compound  space group  theory  result
marcasite-type iron diphosphide  -  r2SCAN  cell volume 75.30 Å³; number of atoms in the cell 6; volume per atom 12.55 Å³
hexagonal lithium scandium oxide  P63/mmc  HSE06  unit-cell volume 99.28 Å³; number of atoms in the cell 8
Pb3SSeTe  C2/m  PBEsol  cell volume V 696.6 Å³; number of formula units Z 4; volume per atom 29.02 Å³
AuCu3-type YbPd3  -  LDA  unit cell volume 61.25 Å³; number of atoms in the cell 4